Within r²SCAN, BaNa2SiO4 in P-1, no. 2 is found to have a density ρ of 3.78 g cm⁻³, a formation energy ΔE_cp relative to the most competing phases of 66 meV atom⁻¹ and a cohesive energy of 5.17 eV/atom. Within r2SCAN+rVV10, orthorhombic perovskite UBaO3 is found to have an average volume per atom of 17.1 Å3/atom. beta-GaS was studied in r2SCAN with independent particles and vdW-DF-cx's gap, where its independent-particle electronic dielectric constant equals 7.28 and its spread of the absorption onset energy E_onset between polarisations equals 1.00 eV. Experiment gives it an electronic permittivity of 5.3 (hexagonal, along c). Within r2SCAN+rVV10, a sheet of WVTe4 (on the lattice of WMoTe4) is found to have a calculated E_gap of 0.00 eV. Sc2CaO4 in Fd-3m, no. 227 was studied in HSE, where its calculated E_gap equals 5.57 eV. Within r²SCAN, Ru2LaGeAs in I4mm, no. 107 is found to have a density ρ of 8.66 g cm⁻³, a formation energy ΔE_cp relative to the most competing phases of 15 meV atom⁻¹, a cohesive energy of 5.48 eV/atom and an electronic DOS g(E_F) of 0.46 per eV per atom. CdNi4Pu in F-43m, no. 216 was studied in r²SCAN, where its largest local moment equals 4.50 Bohr magnetons, its magnetisation μ_0M equals 0.06 T, its Fermi-level spin polarization magnitude equals 3 % and its energy of the lowest non-ferromagnetic order relative to the ferromagnetic state equals -24 meV per magnetic atom. Within GGA-PBE, Pb3SnTe4 in Pm-3m, no. 221 is found to have a G_VRH of 24.89 GPa, a VRH-averaged elastic modulus E of 61.89 GPa, a max. Γ phonon freq. (computed cell) of 76.14 cm^-1, a PbTe–SnTe mixing energy (Fm-3m endmembers as reference) of 4.320 meV atom⁻¹, a Poisson's ratio ν_H in the Hill approximation of 0.244 and a longitudinal sound velocity v_l (polycrystalline) of 3.133 km/s. The (110) surface of BaAuBi in F-43m was studied in GGA-PBE, where its work function equals 3.45 eV. Within Tsu-Esaki tunnelling with the PBEsol/HSE06 barrier and PBEsol band mass, the HfN gate on 2.1 nm HfO2 with a 0.5 nm SiO2 interfacial layer and 3 C in the oxygen plane is found to have a log₁₀ of the gate current density J_g of -3.81 A/cm². Within r²SCAN, rhombohedral perovskite CuLaO3 is found to have a ΔH_f of -2.27 eV/atom. LaGeSi in P6_3/mmc, no. 194 (at the lattice parameters of LaCuSi) was studied in GGA-PBEsol, where its calculated E_gap equals 0.00 eV. rock salt SrTe (at 0.5 GPa) was studied in WC, where its effective mass of electrons equals 0.33 m_0. ordered Sc0.5In0.5N in P3m1, no. 156 was studied in rev-vdW-DF2 (remark: without LO-TO splitting), where its highest phonon wavenumber at q = 0 (without LO–TO splitting) equals 557 cm^-1. fluorite-type PtAl2 in Fm-3m (+1.6% biaxial strain in the (110) plane) was studied in r²SCAN, where its D(E) averaged from about 0.2 eV below to about 0.2 eV above E_F equals 0.378 states/eV per atom, its average Fermi velocity equals 10.23 10⁵ m/s, its isotropically averaged Drude plasma energy equals 8.104 eV, its bulk resistivity × MFP, directional mean equals 8.245 10⁻¹⁶ Ω m², its energy difference ΔE with respect to the unstrained lattice equals 4.876 meV atom⁻¹ and its average in-plane stress (σ_xx + σ_yy)/2 (tensile > 0) equals 2.534 GPa. Ti2AlB in P63/mmc was studied in MACE-MPA-0 (machine-learned potential), where its bulk modulus B equals 112 GPa. Within GGA-PBE, CuLaAs in P6_3/mmc, no. 194 is found to have a density ρ of 7.08 g cm⁻³, a formation energy ΔE_cp relative to the most competing phases of 108 meV atom⁻¹, a cohesive energy of 4.51 eV/atom and an electronic DOS g(E_F) of 0.94 per eV per atom. La4Te3SO4 in Cm, no. 8 was studied in GGA-PBE, where its D(E) averaged from about 0.4 eV below to about 0.4 eV above E_F equals 0.091 states/eV per atom and its LaSO–LaTeO mixing energy (Cmce endmembers as reference) equals 8.383 meV atom⁻¹. Within r²SCAN, half-Heusler FeVSb is found to have an average volume per atom of 16.7 Å3/atom. Within r²SCAN, NpNi4Hg in F-43m is found to have a ΔH_f of -0.21 eV/atom. Within LDA, rock salt YAs is found to have a D(E) averaged from about 0.4 eV below to about 0.4 eV above E_F of 0.125 states/eV per atom. Bi2PdCe in P4/nmm, no. 129 was studied in r²SCAN, where its magnetic moment equals 0.00 Bohr magnetons per atom. Within LAK, Sn7Si in P-43m (remark: doubtful: it includes the strain energy of another functional's geometry) is found to have a mixing enthalpy (reference states: Sn and Si, both in space group Fd-3m) of 79.26 meV atom⁻¹. Cu8Cs3Se8 in Cm, no. 8 (non-spin-polarized) was studied in r2SCAN+rVV10, where its density ρ equals 5.52 g cm⁻³, its cohesive energy equals 3.53 eV/atom and its electronic DOS g(E_F) equals 0.639 per eV per atom. Within r²SCAN, ReKO4 in C2/m, no. 12 is found to have a magnetic moment of 0.00 Bohr magnetons per atom. FeMgCl4 in Fdd2, no. 43 was studied in a study of an altermagnet's splitting in HSE06 (with r2SCAN+U's k-mesh correction) (remark: from a coarse k-mesh), where its HSE06-calculated average altermagnetic (AM) splitting of opposite-spin bands equals 0.033 eV. Within r²SCAN, ZrCu2Tl2Te4 in P4_2/mcm, no. 132 is found to have a ΔH_f of -0.51 eV/atom. Within LDA, rhombohedral TiHgO3 in R3c, no. 161 is found to have a magnetic moment of 0.00 Bohr magnetons per atom. Within rev-vdW-DF2, C in R-3m (-2.4% biaxial strain in the (0001) plane) is found to have an a of 2.406 angstrom, a lattice parameter c of 20.11 angstrom, a density ρ of 2.374 g cm⁻³, a mean NN distance of 1.389 angstrom, a minimum distance from C to its nearest neighbors of 1.389 angstrom and a distance from carbon to the furthest atom in its first coordination sphere of 1.389 angstrom. Experiment gives unstrained C (phase not stated) a density of 2.3 g/cm³ (293 K, lower of two allotrope values). Within PET-OMAD, SrBrCl in P-62m is found to have a thermal pressure coefficient at 300 K from a machine-learning potential of 3.17 MPa/K. Pd2CaGe2 in I4/mmm, no. 139 was studied in PET-OMAD-S (machine-learned potential) (remark: without LO-TO splitting), where its highest phonon wavenumber at q = 0 (without LO–TO splitting) equals 241 cm^-1. Within r2SCAN+rVV10, PtK2F4 in C2/m, no. 12 is found to have an average volume per atom of 16.7 Å3/atom.